Q: What does r2SCAN give for Ca3Ni2Cu2P4 [P-3m1]?
A: The average Bader volume of Ca is 13.1 Å³, the average Bader volume of Ni is 13.7 Å³, the average Bader volume of Cu is 15.7 Å³ and the average Bader volume of P is 23.2 Å³.